Computed values

Crystal & Symmetry & Functional & Result \\
\hline
ZrTiC & C2/m & phonons alone in r2SCAN, at 300 K & electron λ_mfp (300 K, r2SCAN, any SOC correction applied) 4.5 nm; ρph(300 K) 36.47 μΩ·cm \\
ThPt3B & P4mm & the Boltzmann equation for a metal (on r2SCAN's electron-phonon coupling, with PBEsol's spin-orbit correction) & electron λ_mfp (300 K, r2SCAN, any SOC correction applied) 5.2 nm; ρph(300 K) 32.01 μΩ·cm; r2SCAN resistivity of a square wire of width 8 nm at room temperature, including any spin-orbit correction 35.8 μΩ·cm; Drude momentum relaxation time of electrons at room temperature in r2SCAN, with any spin-orbit coupling correction included 8.8 fs; resistivity anisotropy ρ_max/ρ_min (r2SCAN, with any spin-orbit correction) 1.55; electrical resistivity due to phonon scattering at room temperature in the direction of highest conductivity (r²SCAN plus any spin-orbit coupling correction) 24.41 μΩ·cm \\